Q: What does r2SCAN+rVV10 give for C2 I9 Y5 (space group P2₁/c)?
A: The C–C nearest-neighbor distance is 1.42 Å, the dNN(Y–C) is 2.22 Å and the dNN(Y–I) is 2.92 Å.

Task: estimate the r²SCAN result for Mg4 Pd5 Sn1 (space group P4/mmm).
Answer: reflectance at a wavelength of 450 nm 41 %, reflectance at a wavelength of 550 nm 64 %, reflectance at a wavelength of 633 nm 72 % and reflectance at a wavelength of 650 nm 75 %